Simulation summary

Task: estimate the DFT (r2SCAN) result for Sr3Nb2CS4 in P2/m.
Answer: cell volume V 1814 Å³ and number of atoms in the cell 80

Task: estimate the SevenNet-0 (machine-learned potential) result for AgGaMg2O4 in I-42m.
Answer: volume of the unit cell (16 atoms) 210.5 Å³ and volume per atom 13.16 Å³

Q: What does r2SCAN+U give for Fe3O24P6SnV2 in P1?
A: The unit cell volume is 438.5 Å³ and the number of formula units Z is 1.

Task: estimate the r2SCAN+rVV10 result for RhSn2 in I4/mcm.
Answer: volume of the unit cell (12 atoms) 233.5 Å³

Task: estimate the DFT (PBE) result for AlGaO3 in R3c.
Answer: unit-cell volume (hexagonal axes, 30 atoms) 283.8 Å³

Q: What does LAK give for zinc-blende GaP in F-43m?
A: The unit-cell volume is 168.1 Å³ and the number of atoms in the cell is 8.

Task: estimate the DFT (r2SCAN) result for La2MgMoO6 in P21/c.
Answer: volume of the unit cell (20 atoms) 253.4 Å³

Task: estimate the DFT (r2SCAN) result for B2Be3Si in Pnma.
Answer: unit cell volume 206.9 Å³, number of atoms in the cell 24 and volume per atom 8.620 Å³

Q: What does DFT (r2SCAN) give for InAgCu2Sn8 in I4/mmm?
A: The conventional cell volume is 602.0 Å³ and the number of atoms in the cell is 24.

Task: estimate the r2SCAN+rVV10 result for I6PbTh in P-31c.
Answer: cell volume 709.8 Å³ and number of formula units Z 2

Q: What does DFT (r2SCAN) give for Cs2IrO6Rb in Fm-3m?
A: The unit cell volume (Z = 4) is 776.3 Å³.

Q: What does r2SCAN+rVV10 give for BiCs2Cu in Cmcm?
A: The unit cell volume is 653.3 Å³, the number of atoms in the cell is 16 and the volume per atom is 40.83 Å³.

Task: estimate the r2SCAN+rVV10 result for C13H19Cl2NO in P-1.
Answer: volume of the conventional unit cell (Z = 2) 671.0 Å³ and volume per atom 9.320 Å³

Task: estimate the DFT (r2SCAN) result for ordered Cd0.5Mg0.25Zn0.25Se0.375Te0.625 in Pm.
Answer: volume of the conventional unit cell 488.8 Å³, number of atoms in the cell 16 and volume per atom 30.55 Å³

Task: estimate the DFT (PBE) result for Al2InN3 in Cmc21.
Answer: unit-cell volume 291.8 Å³ and number of formula units Z 4

Task: estimate the rVV10 result for C8H20Cu2I2N4S4 in P-1.
Answer: cell volume (40 atoms) 487.2 Å³

Task: estimate the r2SCAN+rVV10 result for CCoN2 in R-3m.
Answer: unit-cell volume (hexagonal axes, 12 atoms) 105.4 Å³

Task: estimate the DFT (r2SCAN) result for InMgSbSn in P4mm.
Answer: unit-cell volume 103.7 Å³, number of formula units Z 1 and volume per atom 25.94 Å³

Q: What does DFT (r2SCAN) give for O14P4Sn3Zn in P21/c?
A: The volume of the unit cell is 605.9 Å³ and the number of formula units Z is 2.

Q: What does DFT (r2SCAN) give for IrS3Y in Cmcm?
A: The conventional cell volume is 360.8 Å³, the number of atoms in the cell is 20 and the volume per atom is 18.04 Å³.

Task: estimate the DFT (r2SCAN) result for As4CdIn2Si in I-42m.
Answer: volume of the conventional unit cell (16 atoms) 418.8 Å³

Q: What does DFT (PBEsol) give for F3RbTa in Pm-3m (remark: doubtful: the cells may be in different spin or electronic states, so their differences needn't come from the stated change)?
A: The volume of the unit cell (5 atoms) is 78.61 Å³.

Task: estimate the r2SCAN+SOC result for AlTaTiW in P4mm.
Answer: unit cell volume (Z = 1) 65.67 Å³

Q: What does PET-OMAD-S (machine-learned potential) give for AsCuHfSi in P4/nmm?
A: The cell volume (8 atoms) is 124.1 Å³.